- orthorhombic Na2LiAs [Cmcm, no. 63]: DFT (PBE) magnetic moment per formula unit 0.00 μB
- monoclinic Na3CrF6 [P21/c, no. 14]: r2SCAN meta-GGA (remark: the magnetic order is undecided) magnetic moment 3.0 μB per formula unit
- orthorhombic Fe3Ni4Ga [Fmmm, no. 69]: DFT (PBEsol) (remark: another spin order may be lower) magnetic moment per formula unit 9.35 μB
- hexagonal LiTaO2 [P63/mmc, no. 194]: r2SCANh total magnetic moment per formula unit 0.00 μB
- MnGa4 [Im-3m]: revTPSS (remark: in its own antiferromagnetic order) total magnetic moment per formula unit 0.00 μB
- cubic CaPtH6 [F-43m, no. 216]: r2SCAN meta-GGA magnetic moment 0.00 μB per formula unit
- monoclinic VMoOsRh [P2/m, no. 10]: r2SCAN meta-GGA (remark: the magnetic order is undecided) magnetic moment per formula unit 0.00 μB
- Rb2UWSb2O12 [Pmc21]: r2SCAN meta-GGA total magnetic moment per formula unit 0.00 μB
- cubic CoGe [Pm-3m, no. 221]: DFT (PBEsol) magnetic moment 0.69 μB/formula unit
- HfNbMn2 [P4/mmm]: OFR2 magnetic moment per formula unit 0.46 μB
- Na2CdF4 [P21/c]: r2SCAN meta-GGA net moment per formula unit 0.00 μB
- orthorhombic EuHgSnSe4 [Ama2, no. 40]: PBE+U (remark: another spin order may be lower) magnetic moment per formula unit 7.0 μB